DFT results

Q: What does rVV10 give for TiVS2Se2 (P-6m2, No. 187)?
A: The elastic constant C13 is 15.69 GPa, the elastic constant C33 is 48.48 GPa, the elastic constant C44 is 5.90 GPa, the largest spin moment on one atom is 0.841 μB and the Poisson's ratio (Hill average) is 0.316.

Task: estimate the DFT-PBEsol result for Y2TeH4 (R-3m, No. 166).
Answer: elastic constant C13 31.19 GPa, elastic constant C33 172.4 GPa, elastic constant C44 47.25 GPa, Poisson's ratio (Hill average) 0.209, longitudinal speed of sound in a polycrystal 5.362 km/s and transverse speed of sound in a polycrystal 3.252 km/s

Q: What does DFT (r2SCAN) give for Ba2SrS3 (P-3m1)?
A: The elastic constant C13 is 32.81 GPa, the elastic constant C33 is 76.69 GPa, the elastic constant C44 is 36.06 GPa, the Poisson's ratio (Hill average) is 0.249, the longitudinal speed of sound in a polycrystal is 4.562 km/s and the transverse speed of sound in a polycrystal is 2.637 km/s.

Q: What does DFT-PBEsol give for Mn2Al2Si (P-3m1)?
A: The elastic constant C13 is 48.27 GPa, the elastic constant C33 is 281.2 GPa, the elastic constant C44 is 80.77 GPa, the largest spin moment on one atom is 1.643 μB, the Poisson's ratio (Hill average) is 0.296 and the longitudinal speed of sound in a polycrystal is 7.010 km/s.

Q: What does DFT (r2SCAN) give for K2PtC6N6 (P-31m, No. 162)?
A: The elastic constant C13 is 15.44 GPa, the elastic constant C33 is 21.61 GPa, the elastic constant C44 is 11.53 GPa, the Poisson's ratio (Hill average) is 0.385, the longitudinal speed of sound in a polycrystal is 3.076 km/s and the transverse speed of sound in a polycrystal is 1.330 km/s.